DFT results

scandium platinum germanide Sc2Pt9Ge (space group P4/mmm) | r2SCAN meta-GGA | Sc 3d orbital occupancy per atom 1.8 | EF-referenced center of mass of the occupied Sc 3d partial DOS -3.26 eV | Pt 5d orbital occupancy per atom 9.0 | EF-referenced center of mass of the occupied Pt 5d partial DOS -3.48 eV | Ge 4s orbital occupancy per atom 1.6 | EF-referenced center of mass of the occupied Ge 4s partial DOS -8.94 eV